- tetragonal Pt2PdFe9 (P4/mmm, no. 123): r2SCAN magnetic moment 2.26 μB/atom
- orthorhombic Y3MnO6 (Cmc21, no. 36): r2SCAN+U magnetic moment 0.00 μB/atom
- Cu2NiZrO4 (P2/m): revPBE0 magnetic moment 0.25 μB/atom
- triclinic WMoO4 (P-1, no. 2): r2SCAN magnetic moment 0.00 μB/atom
- rhombohedral vanadium disulfide (VS2) (R-3m, no. 166), on the lattice of NbS2: HSE06 magnetic moment 0.33 μB/atom
- monoclinic NaBi2VO6 (Cc, no. 9): r2SCAN+rVV10 magnetic moment 0.00 μB/atom
- monoclinic Sc6As5Te (C2/m, no. 12): r2SCAN+rVV10 magnetic moment 0.00 μB/atom
- triclinic K2InTiCl6 (P-1, no. 2): r2SCAN+U+rVV10 magnetic moment 0.10 μB/atom
- rhombohedral MnIr3O8 (R-3m, no. 166), -1% uniaxial strain along [11-20]: LDA magnetic moment 0.21 μB/atom
- monoclinic ZnBiSb (C2/m, no. 12): r2SCAN magnetic moment 0.00 μB/atom
- monoclinic molybdenum tetrabromide (MoBr4) (C2/m, no. 12), +1.6% uniaxial strain along [001], other dimensions held: HISS magnetic moment 0.20 μB/atom
- Hf4Fe4Cu2Rh2AlIn3 (Fmm2), +1% biaxial strain in the (001) plane, other dimensions held: HSE06 (remark: doubtful) magnetic moment 0.33 μB/atom